Calculated properties

[r2SCAN+rVV10] monoclinic BaIn2BiSb [P21/m]: cell volume V (20 atoms) = 699.6 Å³, volume per atom = 34.98 Å³
[MS1] cubic ordered Sn0.375Si0.625 [P-43m]: cell volume V (8 atoms) = 203.1 Å³
[hybrid DFT (HSE06)] triclinic CsTaS4 [P-1]: cell volume V = 421.0 Å³, number of formula units Z = 2
[WC] zinc-blende CdTe [F-43m]: cell volume V (Z = 4) = 275.5 Å³, volume per atom = 34.44 Å³
[DFT (PBEsol)] tetragonal CaPd2Ag4 [I4/mmm]: cell volume V (Z = 2) = 251.3 Å³
[DFT (r2SCAN)] tetragonal LaTeF [P4/nmm]: cell volume V = 142.3 Å³, number of formula units Z = 2
[DFT (PBEsol)] CdGeTeO6 [P312]: cell volume V = 108.3 Å³, number of formula units Z = 1
[DFT (PBEsol)] rhombohedral ordered In0.8Ga0.2As0.6Sb0.4 [R3m]: cell volume V (hexagonal axes, 30 atoms) = 889.0 Å³
[DFT (PBEsol)] tetragonal ordered Hf1.5Zr0.5Pd [P4mm]: cell volume V (6 atoms) = 113.8 Å³, volume per atom = 18.96 Å³
[DFT (r2SCAN)] monoclinic Ga2Al2N3As [Cm]: cell volume V = 215.5 Å³, number of atoms in the cell = 16
[PET-OMat-S (machine-learned potential)] monoclinic Fe4Ni [C2/m]: cell volume V (10 atoms) = 116.0 Å³
[DFT (r2SCAN)] cubic Zr6Ir7Ga16 [Fm-3m]: cell volume V (Z = 4) = 1878 Å³
[DFT (PBE)] tetragonal BaYLi2O5 [P4/mmm]: cell volume V (9 atoms) = 112.0 Å³
[DFT (PBEsol)] tetragonal MgTaPtAu [I-4m2]: cell volume V (Z = 8) = 523.7 Å³
[OFR2] rhombohedral In2BiTe [R-3m]: cell volume V (hexagonal axes) = 352.4 Å³, number of formula units Z = 3
[MACE-MPA-0 (machine-learned potential)] IrCr2AsO8 [Cmmm]: cell volume V (Z = 2) = 249.6 Å³, volume per atom = 10.40 Å³
[DFT (r2SCAN)] tetragonal FeRh2Cd [P4/mmm]: cell volume V (Z = 1) = 59.24 Å³
[hybrid DFT (HSE06)] tetragonal Li2CdSiTe4 [I-42m]: cell volume V = 487.0 Å³, number of formula units Z = 2, volume per atom = 30.44 Å³
[SevenNet-0 (machine-learned potential)] CaAgCl6 [R-3m]: cell volume V (hexagonal axes) = 706.5 Å³, number of formula units Z = 3, volume per atom = 29.44 Å³
[DFT (PBEsol)] orthorhombic Nb2W3 [Fmmm]: cell volume V = 325.2 Å³, number of atoms in the cell = 20
[DFT (r2SCAN)] orthorhombic Cs12Ir3MoF28 [Immm]: cell volume V (Z = 2) = 1817 Å³, volume per atom = 20.65 Å³
[r2SCAN+rVV10] tetragonal Rb2TaBr6 [I4/mmm]: cell volume V = 577.4 Å³, number of atoms in the cell = 18
[DFT (r2SCAN)] orthorhombic BaPdIn2 [Cmcm]: cell volume V (Z = 4) = 437.1 Å³, volume per atom = 27.32 Å³
[rigid-ion Morse (force field)] hexagonal SnO2 (tin dioxide) [P6222]: cell volume V (Z = 3) = 216.3 Å³